Cs₂PdH₄ (space group No. 136), electrons by r²SCAN + spin-orbit coupling => Seebeck coefficient at 300 K (doping 1e+18 per cm³) -557 μV/K, Seebeck coefficient at 300 K (doping 1e+19 per cm³) -361 μV/K, Seebeck coefficient at 300 K (doping 1e+20 per cm³) -179 μV/K, Seebeck coefficient at 300 K (doping 1e+21 per cm³) -66 μV/K
Ca₃Sn₂O₇ (space group No. 63), electrons by r²SCAN + spin-orbit coupling => Seebeck coefficient at 300 K (doping 1e+18 per cm³) -388 μV/K, Seebeck coefficient at 300 K (doping 1e+19 per cm³) -199 μV/K, Seebeck coefficient at 300 K (doping 1e+20 per cm³) -62 μV/K